DFT results

Task: estimate the DFT (r2SCAN) result for CsAsOF4 in P21/c (at 300 K).
Answer: force from third-order IFCs as % of that from second-order IFCs at classical thermal displacements 15, four-phonon share of heat-carrying phonon scattering in per cent 26 and percentage of lattice thermal conductivity from wave-like tunnelling 39

Task: estimate the r2SCAN+rVV10 result for Nd2TeS2 in P-3m1 (at 300 K).
Answer: force from third-order IFCs as % of that from second-order IFCs at classical thermal displacements 19, four-phonon share of heat-carrying phonon scattering in per cent 10 and percentage of lattice thermal conductivity from wave-like tunnelling 2

Q: What does r2SCAN+U give for Mg(VO)2(PO4)2 in C2/m (at 300 K)?
A: The force from third-order IFCs as % of that from second-order IFCs at classical thermal displacements is 13, the four-phonon share of heat-carrying phonon scattering in per cent is 13 and the percentage of lattice thermal conductivity from wave-like tunnelling is 4.

Task: estimate the DFT (r2SCAN) result for Li2TeO4 in P4122 (at 300 K).
Answer: force from third-order IFCs as % of that from second-order IFCs at classical thermal displacements 15, four-phonon share of heat-carrying phonon scattering in per cent 6 and percentage of lattice thermal conductivity from wave-like tunnelling 11

Q: What does DFT (r2SCAN) give for Cu3TaTe2S2 in Cmm2 (at 300 K)?
A: The force from third-order IFCs as % of that from second-order IFCs at classical thermal displacements is 19, the four-phonon share of heat-carrying phonon scattering in per cent is 10 and the percentage of lattice thermal conductivity from wave-like tunnelling is 1.

Q: What does r2SCAN+U give for olivine-type MgCoSiO4 (at 300 K)?
A: The force from third-order IFCs as % of that from second-order IFCs at classical thermal displacements is 14, the four-phonon share of heat-carrying phonon scattering in per cent is 5 and the percentage of lattice thermal conductivity from wave-like tunnelling is 6.

Task: estimate the DFT (r2SCAN) result for SrCuF4 in I4/mcm (at 300 K).
Answer: force from third-order IFCs as % of that from second-order IFCs at classical thermal displacements 21, four-phonon share of heat-carrying phonon scattering in per cent 16 and percentage of lattice thermal conductivity from wave-like tunnelling 9